Co2Sn in No. 63 / PBEsol+DMFT at 600 K with a fixed double counting / magnetic-ion contribution to the states at the poorer edge of the DMFT gap (0 if there is no gap or a wide band sets it): 0.00 %
Sr2MnGeO6 in No. 225, double counting: following, kelvin: 600 / r2SCAN+DMFT at 600 K / magnetic-ion contribution to the states at the poorer edge of the DMFT gap (0 if there is no gap or a wide band sets it): 61 %
TiW3Fe4 in No. 229, double counting: fixed, bands: r2scan, kelvin: 600 / r2SCAN+DMFT at 600 K with a fixed double counting / magnetic-ion contribution to the states at the poorer edge of the DMFT gap (0 if there is no gap or a wide band sets it): 0.00 %
Fe3Pt5 in No. 72 / r2SCAN+DMFT at 600 K with a fixed double counting / magnetic-ion contribution to the states at the poorer edge of the DMFT gap (0 if there is no gap or a wide band sets it): 0.00 % / average long-lived magnetic moment of the Fe atoms from DMFT: 2.64 Bohr magnetons
CoPdGe in No. 189 / PBEsol+DMFT at 600 K with a fixed double counting / magnetic-ion contribution to the states at the poorer edge of the DMFT gap (0 if there is no gap or a wide band sets it): 0.00 %
HfNbMn3Ga in No. 186, double counting: fixed, bands: r2scan, kelvin: 600 / r2SCAN+DMFT at 600 K with a fixed double counting / magnetic-ion contribution to the states at the poorer edge of the DMFT gap (0 if there is no gap or a wide band sets it): 0.00 %
MgFe3O4 in Pmn21, double counting: following, bands: pbesol, kelvin: 600 / PBEsol+DMFT at 600 K / magnetic-ion contribution to the states at the poorer edge of the DMFT gap (0 if there is no gap or a wide band sets it): 0.00 %
Hf3VRu8Ge4 in No. 221, double counting: fixed, bands: r2scan, kelvin: 600 / r2SCAN+DMFT at 600 K with a fixed double counting / magnetic-ion contribution to the states at the poorer edge of the DMFT gap (0 if there is no gap or a wide band sets it): 0.00 %
Mn2NbSn in Fm-3m, double counting: fixed, bands: r2scan, kelvin: 600 / r2SCAN+DMFT at 600 K with a fixed double counting / magnetic-ion contribution to the states at the poorer edge of the DMFT gap (0 if there is no gap or a wide band sets it): 0.00 %
marcasite-type NiSe2 in Pnnm, double counting: fixed, bands: r2scan, kelvin: 600 / r2SCAN+DMFT at 600 K with a fixed double counting / magnetic-ion contribution to the states at the poorer edge of the DMFT gap (0 if there is no gap or a wide band sets it): 0.00 %
CoNiAs4 in P2/m / PBEsol+DMFT at 600 K with a fixed double counting / magnetic-ion contribution to the states at the poorer edge of the DMFT gap (0 if there is no gap or a wide band sets it): 0.00 %
Co3Ga2Ge2 in No. 71 / PBEsol+DMFT at 600 K with a fixed double counting / magnetic-ion contribution to the states at the poorer edge of the DMFT gap (0 if there is no gap or a wide band sets it): 0.00 % / average long-lived magnetic moment of the Co atoms from DMFT: 0.20 Bohr magnetons
CoS in No. 186, double counting: fixed, bands: r2scan, kelvin: 600 / r2SCAN+DMFT at 600 K with a fixed double counting / magnetic-ion contribution to the states at the poorer edge of the DMFT gap (0 if there is no gap or a wide band sets it): 0.00 %
V2BeP in No. 11 / PBEsol+DMFT at 600 K with a fixed double counting / magnetic-ion contribution to the states at the poorer edge of the DMFT gap (0 if there is no gap or a wide band sets it): 0.00 %
Ca2TiVN4 in P4mm / PBEsol+DMFT at 600 K / magnetic-ion contribution to the states at the poorer edge of the DMFT gap (0 if there is no gap or a wide band sets it): 0.00 %
Fe5Co3Ni2 in P4/mmm / PBEsol+DMFT at 600 K with a fixed double counting / magnetic-ion contribution to the states at the poorer edge of the DMFT gap (0 if there is no gap or a wide band sets it): 0.00 % / average long-lived magnetic moment of the Fe atoms from DMFT: 2.42 Bohr magnetons
Y2FeIr3 in No. 194, double counting: fixed, kelvin: 600 / r2SCAN+DMFT at 600 K with a fixed double counting / magnetic-ion contribution to the states at the poorer edge of the DMFT gap (0 if there is no gap or a wide band sets it): 0.00 %
Fe3Al2Si4 in Cmcm / PBEsol+DMFT at 600 K with a fixed double counting / magnetic-ion contribution to the states at the poorer edge of the DMFT gap (0 if there is no gap or a wide band sets it): 0.00 %
TiFe4ZnSi2 in No. 123, double counting: fixed, bands: pbesol, kelvin: 600 / PBEsol+DMFT at 600 K with a fixed double counting / magnetic-ion contribution to the states at the poorer edge of the DMFT gap (0 if there is no gap or a wide band sets it): 0.00 %
Mn8CuAl3B8 in P2/m, double counting: fixed, bands: r2scan, kelvin: 600 / r2SCAN+DMFT at 600 K with a fixed double counting / magnetic-ion contribution to the states at the poorer edge of the DMFT gap (0 if there is no gap or a wide band sets it): 0.00 %
Ti7Mn8ZnH2 in Cmmm, double counting: fixed, bands: r2scan, kelvin: 600 / r2SCAN+DMFT at 600 K with a fixed double counting / magnetic-ion contribution to the states at the poorer edge of the DMFT gap (0 if there is no gap or a wide band sets it): 0.00 %
Hf4NbSn3 in No. 140 / r2SCAN+DMFT at 600 K with a fixed double counting / magnetic-ion contribution to the states at the poorer edge of the DMFT gap (0 if there is no gap or a wide band sets it): 0.00 %
Mg3Co2Ru in No. 227, double counting: fixed, bands: r2scan, kelvin: 600 / r2SCAN+DMFT at 600 K with a fixed double counting / magnetic-ion contribution to the states at the poorer edge of the DMFT gap (0 if there is no gap or a wide band sets it): 0.00 %
Co2Rh4Be3Al2 in No. 139, double counting: fixed, bands: pbesol, kelvin: 600 / PBEsol+DMFT at 600 K with a fixed double counting / magnetic-ion contribution to the states at the poorer edge of the DMFT gap (0 if there is no gap or a wide band sets it): 0.00 %
HfNbMnFe3 in No. 160, double counting: fixed, bands: r2scan, kelvin: 600 / r2SCAN+DMFT at 600 K with a fixed double counting / magnetic-ion contribution to the states at the poorer edge of the DMFT gap (0 if there is no gap or a wide band sets it): 0.00 %
W4Cr in R-3m, double counting: fixed, bands: pbesol, kelvin: 600 / PBEsol+DMFT at 600 K with a fixed double counting / magnetic-ion contribution to the states at the poorer edge of the DMFT gap (0 if there is no gap or a wide band sets it): 0.00 %
ScZrTiFe6 in No. 119, double counting: fixed, bands: r2scan, kelvin: 600 / r2SCAN+DMFT at 600 K with a fixed double counting / magnetic-ion contribution to the states at the poorer edge of the DMFT gap (0 if there is no gap or a wide band sets it): 0.00 %
La2NiSn6 in Amm2 / PBEsol+DMFT at 600 K with a fixed double counting / magnetic-ion contribution to the states at the poorer edge of the DMFT gap (0 if there is no gap or a wide band sets it): 0.00 %
Co3SnB in Pm-3m / r2SCAN+DMFT at 600 K with a fixed double counting / magnetic-ion contribution to the states at the poorer edge of the DMFT gap (0 if there is no gap or a wide band sets it): 0.00 %
LaMn6Ge6 in No. 65 / r2SCAN+DMFT at 600 K with a fixed double counting / magnetic-ion contribution to the states at the poorer edge of the DMFT gap (0 if there is no gap or a wide band sets it): 0.00 % / average long-lived magnetic moment of the Mn atoms from DMFT: 2.62 Bohr magnetons
Ti8C3N4 in No. 12 / r2SCAN+DMFT at 600 K with a fixed double counting / magnetic-ion contribution to the states at the poorer edge of the DMFT gap (0 if there is no gap or a wide band sets it): 0.00 %
FeNbTe in F-43m, double counting: fixed, bands: pbesol, kelvin: 600 / PBEsol+DMFT at 600 K with a fixed double counting / magnetic-ion contribution to the states at the poorer edge of the DMFT gap (0 if there is no gap or a wide band sets it): 0.00 %